First-principles data

When Sr3Sb2O [Cmcm] is calculated with r²SCAN+rVV10, the shortest Sr–O distance is 2.30 angstrom and the shortest Sr–Sb distance is 3.43 angstrom. We ran r²SCAN + SOC on electrons in V2ZrSrO8 [P-3m1] and found that its maximum PF/τ at room temperature is 10 ×10¹⁰ W/(m K² s), its maximum PF/τ at 600 K is 25 ×10¹⁰ W/(m K² s) and its maximum PF/τ at 900 K is 34 ×10¹⁰ W/(m K² s). We ran r²SCAN+U on TiLiSi2O6 pyroxene and found that its calculated energy band gap is 1.82 eV. When the Pt2B (10-10)/BeS (110) interface is calculated with r²SCAN+rVV10 (remark: this method failed a lab check: work of separation), the interfacial work of separation is 1.09 J m⁻². When Ag2LaSr [P4/mmm] is calculated with r2SCAN, the ε1 at 633 nm is -4.5 and the imaginary permittivity ε″ at 633 nm is 10. When Cd vacancy in CdZn2Te3 [Cc] is calculated with r²SCAN+rVV10 with HSE06 band edges (remark: further charges may be stable), the transition level (-1/+2) above Ev is 0.08 eV, the transition level (-1/+2) below Ec is 1.93 eV, the double acceptor level (-2/-1) above Ev is 0.22 eV and the double acceptor level (-2/-1) below Ec is 1.79 eV. We ran HSE06 on ZnGeN2(100) [P21/c] (outermost layer Zn, subsurface N, from the bulk band edges) and found that its VBM depth below vacuum is 6.09 eV. We ran rev-vdW-DF2 on a sheet of SnMgSi2O6 (parallel bilayer, Sn-on-Si stacking) and found that its interlayer binding energy of the bilayer is 0.155 J m⁻². When ZnCuAgSiTe4 [I-4] is calculated with r²SCAN+rVV10, the conduction-band effective mass is 0.18 m_0. We ran r²SCAN+D4 on Zn2MgK2Se4 [C2/m] and found that its harmonic average of the effective mass of holes over crystal directions is 1.026 m_0. When F on Se's site in orthorhombic Sb2Se3 [Pnma] (site 4c at 0.37 0.25 0.55) is calculated with r²SCAN+rVV10 with HSE06 band edges (remark: further charges may be stable), the zero-phonon line for hole capture in charge state -1 is 0.93 eV, the Franck–Condon shift for hole capture at charge -1 is 0.58 eV, the average phonon energy ⟨ħω⟩ for hole trapping at a defect of charge -1 is 10 meV, the HR factor S, lower limit (h⁺ capture, charge state -1) is 58.2 and the classical barrier ΔEb for non-radiative hole capture in the -1 charge state is 0.06 eV. When La2Zr2O7 (110) on a cubic GaN (110) substrate is calculated with r²SCAN+rVV10 with HSE06 band edges, the ΔEv (film relative to the substrate) is -1.26 eV and the ΔEc (film relative to the substrate) is 1.29 eV.